DFT results

Within r2SCAN, Zn10Mg2Ca (Fmmm, No. 69) is found to have a width of the hyperbolic region of 0.00 eV and a mean imaginary part of the interband dielectric function from 800 to 2500 nm of 65.
Within r2SCAN, CuMo3Ti4 (Pmmm, No. 47) is found to have an interband ε2 at 3 eV of 18 and an interband ε2 at 5 eV of 11.
Fe2Mn2Ni2Zn2Sm4Ba4O21 (P-4m2, No. 115) (transition: Néel) was studied in r²SCAN fit to orders, Monte Carlo, where its Néel point from a spin-model fit to magnetic orders equals 100 K.
AlGa2Fe5 (I4/mmm, No. 139) was studied in r²SCAN with spin–orbit coupling, where its magneto-crystalline anisotropy energy E_MCA equals 0.22 meV per magnetic atom, its magnetic hardness parameter κ equals 1.05, its upper limit of the energy product equals 398 kJ/m³ and its μ₀M_spin equals 1.41 T.
Within rVV10, Be2TeS (P2/m, No. 10) is found to have a K0 of 34 GPa.
germanium(II) telluride (GeTe) (P3m1, No. 156) was studied in r²SCAN+rVV10, where its intraband plasma frequency equals 1.33 eV, its root-mean-square Fermi velocity equals 4.47 ×10⁵ m/s, its electrical resistivity times electron MFP equals 128 ×10⁻¹⁶ Ω m², its minimum plasma frequency equals 1.28 eV, its largest principal value of ωp equals 1.41 eV and its resistivity × MFP along the best axis equals 115 ×10⁻¹⁶ Ω m².
Within r²SCAN+U, Ni2Li3SbO6 (C2/m, No. 12) (temperature: 300 K) is found to have a κL,a of 5.5 W m-1 K-1, a lattice thermal conductivity along [010] of 5.4 W m-1 K-1 and a phonon thermal conductivity parallel to c of 3.6 W m-1 K-1.
Within r²SCAN+rVV10, In4Se3S (R3m, No. 160) is found to have a K0 of 28 GPa.
LiSmEu2O4 (Pnma) was studied in r2SCAN, where its K0 equals 102 GPa.
MgAsSe3 (R-3, No. 148) was studied in r²SCAN+rVV10, where its distance to the convex hull equals 53 meV atom⁻¹, its E_coh equals 3.21 eV/atom and its density equals 4.49 g/cc.
SbBO3 (Cc) was studied in r²SCAN+rVV10 shifted to the HSE06 gap, where its index of refraction at 589 nm for light polarized perpendicular to the ab-plane equals 1.85, its refractive index for 589 nm light polarised parallel to the a-axis equals 1.97 and its nb(589 nm) equals 1.98.
Within r2SCAN, Au4Sr (C2/m, No. 12) is found to have a 400–700 nm absorption cross section per volume of a sphere in water in the small-particle limit of 27 μm²/μm³ and a 700–1350 nm absorption cross section per volume of a sphere in water in the small-particle limit of 7.3 μm²/μm³.
copper(I) tetracyanoborate (CuBC4N4) (P-43m, No. 215) (-1.6% (001) biaxial strain) was studied in PBEsol, where its frequency of the lowest Γ-point optical mode (negative values denote imaginary frequencies) equals 86.12 cm-1, its average electronic part of the relative permittivity equals 3.278, its directionally averaged long-wavelength refractive index equals 1.810 and its ne − no equals 0.034.
Ta2AmRa3O9 (P-3m1, No. 164) was studied in r2SCAN, where its americium site moment equals 5.84 μB and its tantalum site moment equals 0.07 μB.
Within r2SCAN, CdTb (Pm-3m, No. 221) is found to have a minimum Tb–Cd interatomic distance of 3.24 Å.
An osmium-on-magnesium substitution (OsMg) in a-Al28.57Mg14.29O57.14 (at.%) (averaged over sites) was studied in HSE06 (remark: this method missed its lab check; a learned potential made the glass; often inside a band), where its Et − EV, vertical transition +2 → +3 equals -0.35 eV, its E_CBM − ε_vert(+2→+3) equals 5.53 eV, its Et − EV, vertical transition 0 → -1 equals 5.48 eV and its E_CBM − ε_vert(0→-1) equals -0.28 eV.